DFT results

At the PET-OMat-S (machine-learned potential) level, Ge5SSe3Te (space group R3m) shows a cell volume (hexagonal axes) of 726.8 Å³ and a number of formula units Z of 3.
At the PBEsol level, SrCaAuAl (space group Amm2) shows a cell volume (8 atoms) of 225.7 Å³ and a volume per atom of 28.21 Å³.
At the r2SCAN level, In2Pt2CdMg (space group P-4m2) shows a cell volume of 128.4 Å³, a number of formula units Z of 1 and a volume per atom of 21.41 Å³.
According to PET-OMat-S (machine-learned potential), SnTa (space group P-3m1) has a cell volume (Z = 2) of 98.47 Å³.
According to HSE06, Y2O2S (space group Immm) has a cell volume (10 atoms) of 192.4 Å³.
According to HSE06, Y3Ag2 (space group Cmmm) has a cell volume of 271.0 Å³, a number of formula units Z of 2 and a volume per atom of 27.10 Å³.
At the r2SCAN level, CsYO2 (space group P63/mmc) shows a cell volume of 164.9 Å³ and a number of atoms in the cell of 8.
At the LDA level, NiSiAs (space group F-43m) shows a cell volume (Z = 4) of 175.0 Å³.
According to r2SCAN, MoTa4Ti (space group C2/m) has a cell volume of 208.9 Å³ and a number of formula units Z of 2.
At the PET-OMat-S (machine-learned potential) level, Sc4ZrAg (space group P4/mmm) shows a cell volume (6 atoms) of 138.2 Å³.
At the SevenNet-0 (machine-learned potential) level, LaSrF5 (space group C2/c) shows a cell volume of 437.5 Å³, a number of atoms in the cell of 28 and a volume per atom of 15.63 Å³.
According to HISS, ordered Cd0.6Zn0.4S0.2Se0.8 (space group R3m) has a cell volume (hexagonal axes, 30 atoms) of 762.7 Å³.
According to PBEsol+SOC, zinc-blende AlAs (space group F-43m) has a cell volume of 183.4 Å³, a number of atoms in the cell of 8 and a volume per atom of 22.92 Å³.
According to HSE06, AuNi (space group P4/nmm) (remark: doubtful: the cell isn't fully relaxed) has a cell volume of 59.52 Å³, a number of formula units Z of 2 and a volume per atom of 14.88 Å³.
According to r2SCAN, ScGe (space group P21/m) has a cell volume of 76.22 Å³ and a number of atoms in the cell of 4.
At the PBEsol level, Bi2Hg (space group P-3m1) shows a cell volume (3 atoms) of 92.40 Å³.
At the MACE-MPA-0 (machine-learned potential) level, Ti2Rh2ZnGa (space group C2/m) shows a cell volume of 182.1 Å³ and a number of atoms in the cell of 12.
According to PBEsol, ZrTaCrC (space group P-6m2) has a cell volume (Z = 2) of 112.9 Å³.
According to HSE06, In2GeS (space group I-42d) has a cell volume of 445.6 Å³ and a number of atoms in the cell of 16.
At the r²SCAN+U level, Cu3FeO6 (space group Ia-3) shows a cell volume of 804.0 Å³ and a number of atoms in the cell of 80.
At the PET-MAD-S 1.6 (machine-learned potential) level, Cu2CaSi2 (space group I4/mmm) shows a cell volume (Z = 2) of 160.1 Å³ and a volume per atom of 16.01 Å³.
At the r2SCAN level, Hf3MgN4 (space group Pm-3m) shows a cell volume of 90.24 Å³, a number of formula units Z of 1 and a volume per atom of 11.28 Å³.
At the HSE06+D3 level, vysotskite (PdS) shows a cell volume (Z = 8) of 265.0 Å³ and a volume per atom of 16.56 Å³.
According to PBEsol, Pt2Co4TaTi (space group Pmm2) has a cell volume (Z = 1) of 101.5 Å³ and a volume per atom of 12.68 Å³.